DFT results

Calculations on PbS in P63/mmc with r²SCAN+rVV10 yield an energy above the ground-state hull of 154 meV atom⁻¹, an atomization energy per atom of 3.61 eV atom⁻¹, a crystallographic density Dx of 6.23 g/cm³ and a spin-orbit-corrected formation energy per atom of -0.403 eV atom⁻¹. In the lab, PbS (Fm-3m) shows a cohesive energy of 2.95 eV per atom (heats of formation) and a formation enthalpy of -100.4 kJ/mol, or -0.5203 eV/atom (298 K). In the lab, PbS (cubic, Fm-3m) shows a density of 7.6 g/cm³ (298 K).

With r²SCAN, we obtain for D023-ZrGa3 in I4/mmm, #139 a shear modulus G of 76 GPa and a Young's modulus of elasticity of 185 GPa.